Calculated properties

Formula & Space group & Theory & Remark & Result \\
\hline
KNbO2 & P21/m & r²SCAN+rVV10 & - & volume of the conventional unit cell 102.5 Å³; number of formula units Z 2 \\
cubic Ba₂MnTeO₆ & Fm3̄m & hybrid DFT (HSE06) & - & volume of the unit cell 554.4 Å³; number of formula units Z 4; volume per atom 13.86 Å³ \\
CsTaSe3 & P63/mmc & HSEsol & - & volume of the conventional unit cell (Z = 2) 295.1 Å³ \\
monoclinic LaBiO₂Te & P2₁/m & optPBE-vdW & - & volume of the conventional unit cell 238.0 Å³; number of atoms in the cell 10; volume per atom 23.80 Å³ \\
rhombohedral Mn₂PI & R3̄m & MACE-MPA-0 (machine-learned potential) & - & unit cell volume (hexagonal axes) 242.5 Å³; number of formula units Z 3 \\
monoclinic Y₃Pd₂Cd₄ & C2/m & PET-OMAD-S (machine-learned potential) & - & cell volume 396.3 Å³; number of formula units Z 2 \\
orthorhombic V₃C & Pnma & SevenNet-0 (machine-learned potential) & - & unit cell volume (Z = 4) 177.5 Å³; volume per atom 11.09 Å³ \\
monoclinic MgMn₂Rh₂P₄ & P2₁/m & r²SCAN+rVV10 & - & cell volume (18 atoms) 255.8 Å³; volume per atom 14.21 Å³ \\
tetragonal SrAg₂Sn₂ & I4/mmm & DFT (r2SCAN) & - & conventional cell volume 256.8 Å³; number of formula units Z 2 \\
tetragonal CrRuFe₂ & P4/mmm & revTPSS & doubtful & volume of the conventional unit cell 46.48 Å³; number of atoms in the cell 4 \\
MgSc2Se & R-3m & r²SCAN+D3(BJ)-ATM & - & cell volume (hexagonal axes, Z = 3) 271.5 Å³; volume per atom 22.63 Å³ \\
orthorhombic CsRbS₂ & Pmc2₁ & optB88-vdW & - & volume of the unit cell 255.6 Å³; number of atoms in the cell 8 \\
orthorhombic Li₄AgNI₂ & Immm & DFT (PBEsol) & - & volume of the unit cell 328.3 Å³; number of atoms in the cell 16 \\
tetragonal NaLi₂CuZrSe₄ & P4̄2m & DFT (PBE) & - & volume of the conventional unit cell 241.7 Å³; number of formula units Z 1 \\
MgIn2SnP4 & I-4 & r²SCAN+rVV10 & - & unit cell volume 401.6 Å³; number of atoms in the cell 16 \\
trigonal Mg₂Y₃Sn & P3̄m1 & SevenNet-l3i5 (machine-learned potential) & - & unit cell volume 160.6 Å³; number of formula units Z 1 \\
hexagonal MnRuAs & P6̄2m & SevenNet-l3i5 (machine-learned potential) & - & unit-cell volume (Z = 3) 134.0 Å³; volume per atom 14.89 Å³ \\
beta-BiI & C2/m & DFT (LDA) & - & unit cell volume 610.5 Å³; number of atoms in the cell 16 \\
Li2SrBr4 & Cmc21 & DFT (r2SCAN) & - & conventional cell volume (28 atoms) 720.2 Å³ \\
α-sodium metaaluminate & - & DFT (r2SCAN) & - & volume of the conventional unit cell (hexagonal axes) 112.7 Å³; number of formula units Z 3 \\
HfZrGa & P63/mmc & DFT (PBEsol) & - & cell volume 114.5 Å³; number of atoms in the cell 6 \\
tetragonal YPbPS & P4/mmm & DFT (PBE) & - & unit cell volume 98.36 Å³; number of atoms in the cell 4 \\
orthorhombic Pd₄SiGe & Imma & hybrid DFT (HSE06) & - & unit cell volume 358.3 Å³; number of atoms in the cell 24; volume per atom 14.93 Å³ \\
orthorhombic Sr₈Sb₃As & Amm2 & DFT (PBEsol) & - & unit cell volume (24 atoms) 839.9 Å³; volume per atom 35.00 Å³ \\
monoclinic Ba₄SbI₂Cl₃ & Cm & r²SCAN+D3(BJ) & - & cell volume V 862.1 Å³; number of atoms in the cell 20; volume per atom 43.10 Å³ \\
monoclinic Zn₅S₃Se₂ & Cm & MACE-MPA-0 (machine-learned potential) & - & volume of the unit cell (20 atoms) 431.4 Å³ \\
Pd6Ga6Al2Cd & R-3 & DFT (PBEsol) & - & unit cell volume (hexagonal axes, 45 atoms) 735.7 Å³ \\
cubic BiTiO₃ & Pm3̄m & DFT (PBEsol) & - & conventional cell volume 60.46 Å³; number of formula units Z 1 \\
rhombohedral ZnHg₃Te₄ & R3m & PET-OMAD-S (machine-learned potential) & - & unit cell volume (hexagonal axes) 790.5 Å³; number of formula units Z 3; volume per atom 32.94 Å³ \\
monoclinic magnesium metavanadate (MgV₂O₆) & C2/m & hybrid DFT (HSE06) & - & volume of the conventional unit cell (Z = 2) 238.3 Å³ \\
orthorhombic CrNO₄ & Cmcm & DFT (PBEsol) & - & unit-cell volume (Z = 4) 346.3 Å³ \\
AgCu4Sn & F-43m & TM & - & volume of the conventional unit cell 331.0 Å³; number of formula units Z 4 \\